Calculated properties

Q: What does DFT-r2SCAN give for AlGaY₄O (Cmcm)?
A: The optical absorption per unit volume of a small spherical particle in water between 400 and 700 nm is 23 μm²/μm³ and the optical absorption per unit volume of a small spherical particle in water between 700 and 1350 nm is 5.8 μm²/μm³.

Q: What does r²SCAN+U give for Nb₂CrO₆ (C2/m)?
A: The conduction-band effective mass along b is 1.4 m_0, the electron effective mass at 13° from the normal to the bc plane is 4.2 m_0 and the electron effective mass me* at 13° from c is 8.8 m_0.